- MnFe3 intermetallic [Imm2, orthorhombic]: r²SCAN imaginary part of the interband dielectric function at 0.5 eV 37, imaginary part of the interband dielectric function at 0.75 eV 19, imaginary part of the interband dielectric function at 1 eV 19, imaginary part of the interband dielectric function at 1.25 eV 17, imaginary part of the interband dielectric function at 1.5 eV 18, imaginary part of the interband dielectric function at 2 eV 17
- zirconium palladium germanide Zr2Pd9Ge [P4/mmm, tetragonal]: r²SCAN imaginary part of the interband dielectric function at 3 eV 17, imaginary part of the interband dielectric function at 5 eV 8.7
- Ca3AuAl3 intermetallic [C2/m, monoclinic]: r²SCAN imaginary part of the interband dielectric function at 3 eV 7.4, imaginary part of the interband dielectric function at 5 eV 5.0
- Ca3Ir4Ga4 intermetallic [I-43m, cubic]: r²SCAN imaginary part of the interband dielectric function at 3 eV 5.1, imaginary part of the interband dielectric function at 5 eV 6.5
- Ti2CTe2 [P-3m1, trigonal]: r2SCAN+rVV10 imaginary part of the interband dielectric function at 0.5 eV 24, imaginary part of the interband dielectric function at 0.75 eV 28, imaginary part of the interband dielectric function at 1 eV 44, imaginary part of the interband dielectric function at 1.25 eV 31, imaginary part of the interband dielectric function at 1.5 eV 6.9, imaginary part of the interband dielectric function at 2 eV 13
- sillenite-type Bi12GaO20: r²SCAN imaginary part of the interband dielectric function at 0.5 eV 1.1, imaginary part of the interband dielectric function at 0.75 eV 0.69, imaginary part of the interband dielectric function at 1 eV 0.20, imaginary part of the interband dielectric function at 1.25 eV 0.77, imaginary part of the interband dielectric function at 1.5 eV 1.0, imaginary part of the interband dielectric function at 2 eV 0.29
- HfVAl6 intermetallic [P4/mmm, tetragonal]: r²SCAN imaginary part of the interband dielectric function at 3 eV 24, imaginary part of the interband dielectric function at 5 eV 14
- Sc3AuGa5 intermetallic [P-62m, hexagonal]: r²SCAN imaginary part of the interband dielectric function at 3 eV 20, imaginary part of the interband dielectric function at 5 eV 9.5
- SrCaPdCu intermetallic [Amm2, orthorhombic]: r²SCAN imaginary part of the interband dielectric function at 0.5 eV 25, imaginary part of the interband dielectric function at 0.75 eV 20, imaginary part of the interband dielectric function at 1 eV 23, imaginary part of the interband dielectric function at 1.25 eV 18, imaginary part of the interband dielectric function at 1.5 eV 16, imaginary part of the interband dielectric function at 2 eV 13
- yttrium aluminum germanide Y2Al3Ge [Pmm2, orthorhombic]: r²SCAN imaginary part of the interband dielectric function at 3 eV 15, imaginary part of the interband dielectric function at 5 eV 8.0
- HgSbP [P3m1, trigonal]: r2SCAN+rVV10 imaginary part of the interband dielectric function at 0.5 eV 50, imaginary part of the interband dielectric function at 0.75 eV 31, imaginary part of the interband dielectric function at 1 eV 24, imaginary part of the interband dielectric function at 1.25 eV 22, imaginary part of the interband dielectric function at 1.5 eV 24, imaginary part of the interband dielectric function at 2 eV 33
- Ba2Ga3Bi2 [C2/m]: r2SCAN+rVV10 imaginary part of the interband dielectric function at 3 eV 15, imaginary part of the interband dielectric function at 5 eV 6.4
- SmRu2Si2 [I4/mmm]: r²SCAN imaginary part of the interband dielectric function at 0.5 eV 39, imaginary part of the interband dielectric function at 0.75 eV 30, imaginary part of the interband dielectric function at 1 eV 16, imaginary part of the interband dielectric function at 1.25 eV 14, imaginary part of the interband dielectric function at 1.5 eV 9.7, imaginary part of the interband dielectric function at 2 eV 16
- Y4Pd12Al [Im-3m]: r²SCAN imaginary part of the interband dielectric function at 0.5 eV 18, imaginary part of the interband dielectric function at 0.75 eV 13, imaginary part of the interband dielectric function at 1 eV 26, imaginary part of the interband dielectric function at 1.25 eV 30, imaginary part of the interband dielectric function at 1.5 eV 37, imaginary part of the interband dielectric function at 2 eV 26
- Sc3Zr2Si3 [P63/mcm]: r²SCAN imaginary part of the interband dielectric function at 0.5 eV 29, imaginary part of the interband dielectric function at 0.75 eV 17, imaginary part of the interband dielectric function at 1 eV 16, imaginary part of the interband dielectric function at 1.25 eV 23, imaginary part of the interband dielectric function at 1.5 eV 25, imaginary part of the interband dielectric function at 2 eV 18
- Sc2MgPd9 intermetallic [P4/mmm, tetragonal]: r²SCAN imaginary part of the interband dielectric function at 0.5 eV 61, imaginary part of the interband dielectric function at 0.75 eV 24, imaginary part of the interband dielectric function at 1 eV 13, imaginary part of the interband dielectric function at 1.25 eV 12, imaginary part of the interband dielectric function at 1.5 eV 14, imaginary part of the interband dielectric function at 2 eV 20
- strontium gold arsenide Sr2Au3As [Fmmm, orthorhombic]: r²SCAN imaginary part of the interband dielectric function at 3 eV 7.7, imaginary part of the interband dielectric function at 5 eV 5.1
- Mg5Pd [P4/mmm]: r²SCAN imaginary part of the interband dielectric function at 0.5 eV 64, imaginary part of the interband dielectric function at 0.75 eV 81, imaginary part of the interband dielectric function at 1 eV 47, imaginary part of the interband dielectric function at 1.25 eV 38, imaginary part of the interband dielectric function at 1.5 eV 35, imaginary part of the interband dielectric function at 2 eV 11
- La2Pt6AlSi [Pmmn]: r²SCAN imaginary part of the interband dielectric function at 0.5 eV 86, imaginary part of the interband dielectric function at 0.75 eV 47, imaginary part of the interband dielectric function at 1 eV 28, imaginary part of the interband dielectric function at 1.25 eV 23, imaginary part of the interband dielectric function at 1.5 eV 22, imaginary part of the interband dielectric function at 2 eV 18
- NdS [Fm-3m]: r²SCAN imaginary part of the interband dielectric function at 3 eV 0.69, imaginary part of the interband dielectric function at 5 eV 4.3
- YSc2O4 [Cmcm]: r²SCAN imaginary part of the interband dielectric function at 0.5 eV 6.7, imaginary part of the interband dielectric function at 0.75 eV 11, imaginary part of the interband dielectric function at 1 eV 11, imaginary part of the interband dielectric function at 1.25 eV 6.0, imaginary part of the interband dielectric function at 1.5 eV 3.9, imaginary part of the interband dielectric function at 2 eV 1.4
- LaIrGaN [P4/nmm]: r²SCAN imaginary part of the interband dielectric function at 3 eV 9.2, imaginary part of the interband dielectric function at 5 eV 7.7
- Sc2Pd2Ga3 intermetallic [C2/m, monoclinic]: r²SCAN imaginary part of the interband dielectric function at 0.5 eV 73, imaginary part of the interband dielectric function at 0.75 eV 47, imaginary part of the interband dielectric function at 1 eV 37, imaginary part of the interband dielectric function at 1.25 eV 32, imaginary part of the interband dielectric function at 1.5 eV 23, imaginary part of the interband dielectric function at 2 eV 14
- Ba2Pd6BiSb [C2/m]: r2SCAN+rVV10 imaginary part of the interband dielectric function at 3 eV 9.5, imaginary part of the interband dielectric function at 5 eV 4.5